When Cd2HfZrN4 in Cmmm is calculated with r2SCAN+rVV10+SOC (remark: doubtful: it includes the strain energy of another functional's geometry), the configurational energy (P2/m ordering taken as zero) is 215.3 meV/atom.